Calculated properties

At the PBE+D3(BJ) level, B1 NaI shows a cell volume V (8 atoms) of 257.9 Å³. At the r²SCAN+U+rVV10 level, Fe2TiCl8 [C2/m] shows a cell volume V of 551.1 Å³ and a number of formula units Z of 2. At the DFT-PBEsol level, Li2AuGa [F-43m] shows a cell volume V (Z = 4) of 235.2 Å³. According to r²SCAN+D3(BJ)-ATM, RbCuSe [No. 139] has a cell volume V (Z = 8) of 849.4 Å³. At the r²SCAN+rVV10 level, LiInCl<sub>4</sub> [No. 13] shows a cell volume V (Z = 2) of 266.9 Å³ and a volume per atom of 22.24 Å³. According to r²SCAN+rVV10, Ga<sub>2</sub>ICl<sub>7</sub> [No. 5] has a cell volume V of 591.4 Å³ and a number of formula units Z of 2. At the DFT-PBE level, GeTiO<sub>3</sub> [No. 99] shows a cell volume V (Z = 1) of 66.33 Å³. At the MEAM (force field) level, MnFe<sub>3</sub>Co<sub>2</sub>Ni<sub>4</sub> [No. 25] shows a cell volume V (Z = 1) of 114.2 Å³. According to DFT-r2SCAN, LaBiO<sub>3</sub> [No. 12] has a cell volume V (Z = 4) of 364.6 Å³. At the DFT-PBE level, In<sub>6</sub>PAs<sub>4</sub>Sb [No. 146] shows a cell volume V (hexagonal axes, Z = 3) of 1082 Å³ and a volume per atom of 30.07 Å³. At the DFT-r2SCAN level, wurtzite CuI [P63mc] shows a cell volume V (4 atoms) of 109.3 Å³. At the DFT-PBEsol level, Ta<sub>10</sub>Ge<sub>7</sub> [No. 162] shows a cell volume V of 276.5 Å³ and a number of atoms in the cell of 17. According to DFT-r2SCAN, Nb2Au [P4/nmm] has a cell volume V of 106.9 Å³ and a number of atoms in the cell of 6. At the DFT-r2SCAN level, Li<sub>2</sub>Ni<sub>31</sub>O<sub>32</sub> [No. 166] shows a cell volume V (hexagonal axes) of 1747 Å³, a number of formula units Z of 3 and a volume per atom of 8.960 Å³. At the DFT-PBEsol level, LiCu<sub>8</sub> [No. 139] shows a cell volume V (Z = 2) of 204.2 Å³ and a volume per atom of 11.34 Å³. At the PBEsol+D3(BJ)-ATM level, tetradymite-type Sb2SeTe2 [R-3m] shows a cell volume V (hexagonal axes) of 424.7 Å³, a number of formula units Z of 3 and a volume per atom of 28.31 Å³. At the DFT-PBEsol level, AgCu2GaS4 [Fmm2] shows a cell volume V (32 atoms) of 600.7 Å³. At the DFT-r2SCAN level, Ho<sub>3</sub>Cu<sub>2</sub>Ga<sub>3</sub> [No. 63] shows a cell volume V of 626.2 Å³ and a number of atoms in the cell of 32. According to r²SCAN+rVV10, K<sub>5</sub>AlTe<sub>4</sub> [No. 59] has a cell volume V (Z = 2) of 881.2 Å³ and a volume per atom of 44.06 Å³. According to r²SCAN+rVV10, TiCoZnSb2 [Pm] has a cell volume V of 1594 Å³ and a number of atoms in the cell of 80. At the PET-MAD-S 1.6 (machine-learned potential) level, ZrTa<sub>2</sub>Au [No. 40] shows a cell volume V (16 atoms) of 298.6 Å³ and a volume per atom of 18.66 Å³. According to DFT-PBEsol, Ca3Ta2O3Te4 [P63] has a cell volume V (Z = 2) of 537.2 Å³. At the DFT-r2SCAN level, K3La3S3Te2Se [Cm] shows a cell volume V of 789.3 Å³, a number of formula units Z of 2 and a volume per atom of 32.89 Å³. At the DFT-r2SCAN level, MgCrSi [No. 129] shows a cell volume V of 99.78 Å³ and a number of formula units Z of 2. According to DFT (LDA), Sb<sub>3</sub>O<sub>4</sub>I [No. 123] has a cell volume V of 137.6 Å³ and a number of formula units Z of 1. At the r²SCAN+rVV10 level, BaCu<sub>2</sub>Si [No. 59] shows a cell volume V (Z = 2) of 166.4 Å³. According to SevenNet-l3i5 (machine-learned potential), NiSi [P63/mmc] has a cell volume V (Z = 2) of 50.50 Å³. At the MACE-MPA-0 (machine-learned potential) level, TaNbO<sub>5</sub> [No. 6] (remark: doubtful) shows a cell volume V of 100.4 Å³, a number of atoms in the cell of 7 and a volume per atom of 14.34 Å³. At the DFT-HSE06 level, Cd3ZnS3Se [Cm] shows a cell volume V of 397.9 Å³ and a number of atoms in the cell of 16. According to DFT (LDA), Mn6PtNiN2 [P4/mmm, tetragonal] has a cell volume V of 98.23 Å³, a number of formula units Z of 1 and a volume per atom of 9.823 Å³. At the DFT-r2SCAN level, CoGaSn<sub>2</sub>Te [No. 123] shows a cell volume V (Z = 1) of 114.9 Å³. According to AM05, antifluorite K<sub>2</sub>Se has a cell volume V (12 atoms) of 456.0 Å³.